## BF3 [Cmcm]
HSE06 results
calculated electronic band gap: 10.44 eV

## NaMn2O4 [P2/m]
r2SCAN+U results
D_calc: 3.82 g/cm^3

## UB2O6 [C2/c]
r2SCAN+rVV10 results
calculated electronic band gap: 2.77 eV

## Ba2BiIrO6 [R-3]
PBE results
net spin moment: 0.20 μB/atom

## Cs2TiCl4 [Cmcm]
HSE06 results
largest site-resolved magnetic moment: 1.42 μB
saturation magnetisation μ_0M_s: 0.00 T
lowest energy among non-FM spin configurations, referenced to FM: -198 meV per magnetic atom

## HgAuF5 [P-1]
HSE06 results
calculated smallest valence-to-conduction band separation at the same k-point: 3.98 eV

## Li4HI3 [Pm-3m]
LDA results
hole conductivity effective mass (directional harmonic mean): 1.125 m0
Hill-averaged shear modulus GH: 17.81 GPa
modulus of elasticity (Hill average): 43.37 GPa
maximum phonon frequency at Γ (simulation cell): 344.1 cm⁻¹
Poisson's ratio (Hill): 0.217
vL (polycrystal): 3.580 km/s

## Fe2CoSi [P-43m], transition: Curie
r2SCAN linear response, Monte Carlo results
Curie temperature from linear response: 1237 K